Task: estimate the r2SCAN with spin–orbit coupling result for free holes in Ba$_{2}$NdBiO$_{6}$ (C2/m, No. 12).
Answer: 600 K Seebeck coefficient when doped to 1e+18 carriers per cubic centimeter 840 uV/K, 600 K Seebeck coefficient when doped to 1e+19 carriers per cubic centimeter 642 uV/K, 600 K Seebeck coefficient when doped to 1e+20 carriers per cubic centimeter 444 uV/K and 600 K Seebeck coefficient when doped to 1e+21 carriers per cubic centimeter 249 uV/K

Q: What does HSE06 with spin–orbit coupling give for free holes in BaMg$_{2}$Al$_{2}$N$_{4}$ (Cm, No. 8)?
A: The 600 K Seebeck coefficient when doped to 1e+18 carriers per cubic centimeter is 707 uV/K, the 600 K Seebeck coefficient when doped to 1e+19 carriers per cubic centimeter is 509 uV/K, the 600 K Seebeck coefficient when doped to 1e+20 carriers per cubic centimeter is 315 uV/K and the 600 K Seebeck coefficient when doped to 1e+21 carriers per cubic centimeter is 148 uV/K.

Task: estimate the HSE06 with spin–orbit coupling result for electrons in Cs2SnSe3 (C2/m).
Answer: 600 K Seebeck coefficient when doped to 1e+18 carriers per cubic centimeter -625 uV/K, 600 K Seebeck coefficient when doped to 1e+19 carriers per cubic centimeter -429 uV/K, 600 K Seebeck coefficient when doped to 1e+20 carriers per cubic centimeter -247 uV/K and 600 K Seebeck coefficient when doped to 1e+21 carriers per cubic centimeter -99 uV/K

Q: What does r2SCAN with spin–orbit coupling give for free holes in chalcopyrite magnesium silicon arsenide (I$\bar{4}$2d, No. 122)?
A: The 600 K Seebeck coefficient when doped to 1e+18 carriers per cubic centimeter is 572 uV/K, the 600 K Seebeck coefficient when doped to 1e+19 carriers per cubic centimeter is 381 uV/K, the 600 K Seebeck coefficient when doped to 1e+20 carriers per cubic centimeter is 228 uV/K and the 600 K Seebeck coefficient when doped to 1e+21 carriers per cubic centimeter is 117 uV/K.